{"formula": "Ba8PdAu2", "sg": "C2/m", "xc": "r2SCAN", "energy above the hull (EAH) [meV atom⁻¹]": 23, "cohesive energy [eV atom⁻¹]": 2.89, "DOS(E_F) [per eV per atom]": 0.98, "γ_bare [mJ/(mol K²)]": 25.5, "crystallographic density D_x [g/cc]": 4.92, "E_form (SOC) [eV atom⁻¹]": -0.417}
{"formula": "Sc4Pt3", "sg": "R-3", "xc": "r2SCAN", "energy above the hull (EAH) [meV atom⁻¹]": 59, "cohesive energy [eV atom⁻¹]": 5.88, "DOS(E_F) [per eV per atom]": 0.67, "γ_bare [mJ/(mol K²)]": 11.13, "crystallographic density D_x [g/cc]": 9.68, "E_form (SOC) [eV atom⁻¹]": -1.128}
{"formula": "Ti3Se4", "sg": "C2/m", "xc": "r2SCAN", "energy above the hull (EAH) [meV atom⁻¹]": 10, "cohesive energy [eV atom⁻¹]": 4.81, "DOS(E_F) [per eV per atom]": 0.41, "γ_bare [mJ/(mol K²)]": 6.65, "crystallographic density D_x [g/cc]": 5.41}
{"formula": "Sr2Au2Sn", "sg": "C2/c", "xc": "r2SCAN", "energy above the hull (EAH) [meV atom⁻¹]": 21, "cohesive energy [eV atom⁻¹]": 3.54, "DOS(E_F) [per eV per atom]": 0.23, "γ_bare [mJ/(mol K²)]": 2.65, "crystallographic density D_x [g/cc]": 8.40, "E_form (SOC) [eV atom⁻¹]": -0.798}
{"formula": "NbVNiPt", "sg": "Pmmm", "xc": "r2SCAN", "energy above the hull (EAH) [meV atom⁻¹]": 73, "cohesive energy [eV atom⁻¹]": 5.78, "DOS(E_F) [per eV per atom]": 0.70, "γ_bare [mJ/(mol K²)]": 6.60, "crystallographic density D_x [g/cc]": 11.79, "E_form (SOC) [eV atom⁻¹]": -0.424}
{"formula": "FeIrO4", "sg": "I41md", "xc": "r2SCAN+U", "energy above the hull (EAH) [meV atom⁻¹]": 8, "DOS(E_F) [per eV per atom]": 0.16, "γ_bare [mJ/(mol K²)]": 2.28, "crystallographic density D_x [g/cc]": 8.17, "E_form (SOC) [eV atom⁻¹]": -1.262}
{"formula": "ordered Ba0.5Sr2.5Zn2", "sg": "P4/mmm", "xc": "r2SCAN", "energy above the hull (EAH) [meV atom⁻¹]": 38, "cohesive energy [eV atom⁻¹]": 1.82, "DOS(E_F) [per eV per atom]": 0.76, "γ_bare [mJ/(mol K²)]": 8.95, "crystallographic density D_x [g/cc]": 3.98}
{"formula": "Na2U2HfS6", "sg": "C2/m", "xc": "r2SCAN", "energy above the hull (EAH) [meV atom⁻¹]": 57, "cohesive energy [eV atom⁻¹]": 5.14, "DOS(E_F) [per eV per atom]": 0.07, "γ_bare [mJ/(mol K²)]": 1.9, "crystallographic density D_x [g/cc]": 5.48, "E_form (SOC) [eV atom⁻¹]": -1.750}
{"formula": "Fr2UTe3O12", "sg": "R-3m", "xc": "r2SCAN", "energy above the hull (EAH) [meV atom⁻¹]": 0.0, "DOS(E_F) [per eV per atom]": 0.09, "γ_bare [mJ/(mol K²)]": 4.0, "crystallographic density D_x [g/cc]": 6.98, "E_form (SOC) [eV atom⁻¹]": -1.769}
{"formula": "RuPt4", "sg": "I4/m", "xc": "r2SCAN", "energy above the hull (EAH) [meV atom⁻¹]": 21, "cohesive energy [eV atom⁻¹]": 5.80, "DOS(E_F) [per eV per atom]": 1.23, "γ_bare [mJ/(mol K²)]": 14.45, "crystallographic density D_x [g/cc]": 19.62, "E_form (SOC) [eV atom⁻¹]": 0.008}
{"formula": "Ag6Ga5Al", "sg": "C2/m", "xc": "r2SCAN", "energy above the hull (EAH) [meV atom⁻¹]": 69, "cohesive energy [eV atom⁻¹]": 2.88, "DOS(E_F) [per eV per atom]": 0.31, "γ_bare [mJ/(mol K²)]": 8.6, "crystallographic density D_x [g/cc]": 8.34}
{"formula": "TaCoB", "sg": "P21/m", "xc": "r2SCAN", "energy above the hull (EAH) [meV atom⁻¹]": 20, "cohesive energy [eV atom⁻¹]": 6.89, "DOS(E_F) [per eV per atom]": 0.36, "γ_bare [mJ/(mol K²)]": 2.58, "crystallographic density D_x [g/cc]": 12.84, "E_form (SOC) [eV atom⁻¹]": -0.596}
{"formula": "Er3Ga5", "sg": "Pnma", "xc": "r2SCAN", "energy above the hull (EAH) [meV atom⁻¹]": 7, "DOS(E_F) [per eV per atom]": 0.45, "γ_bare [mJ/(mol K²)]": 8.48, "crystallographic density D_x [g/cc]": 8.70}
{"formula": "Ba5Al5Sb", "sg": "P-6m2", "xc": "r2SCAN", "energy above the hull (EAH) [meV atom⁻¹]": 0.0, "cohesive energy [eV atom⁻¹]": 3.33, "DOS(E_F) [per eV per atom]": 0.19, "γ_bare [mJ/(mol K²)]": 5.1, "crystallographic density D_x [g/cc]": 4.40, "E_form (SOC) [eV atom⁻¹]": -0.542}
{"formula": "La3RhPt2Sn3", "sg": "P-62m", "xc": "r2SCAN", "energy above the hull (EAH) [meV atom⁻¹]": 0.0, "cohesive energy [eV atom⁻¹]": 5.39, "DOS(E_F) [per eV per atom]": 0.29, "γ_bare [mJ/(mol K²)]": 6.21, "crystallographic density D_x [g/cc]": 9.89, "E_form (SOC) [eV atom⁻¹]": -1.116}
{"formula": "HfZrPdAu", "sg": "P4mm", "xc": "r2SCAN", "energy above the hull (EAH) [meV atom⁻¹]": 12, "cohesive energy [eV atom⁻¹]": 5.53, "DOS(E_F) [per eV per atom]": 0.49, "γ_bare [mJ/(mol K²)]": 4.64, "crystallographic density D_x [g/cc]": 12.52, "E_form (SOC) [eV atom⁻¹]": -0.645}